Calculated properties

Formula  Space group  Method  Unit cell volume [Å³]  Number of formula units Z
GaAlNSb  Pmm2  DFT (PBE)  75.79  1